{"formula": "Pu3Cs3SbSe8", "sg": "R-3m", "xc": "r²SCAN+rVV10", "energy above hull [meV/atom]": 16, "cohesive energy [eV/atom]": 4.04, "states at Fermi level [per eV per atom]": 0.65, "unenhanced Sommerfeld coefficient [mJ/(mol K²)]": 23.1, "density [g/cm³]": 5.99, "formation energy with spin-orbit coupling [eV/atom]": -1.510}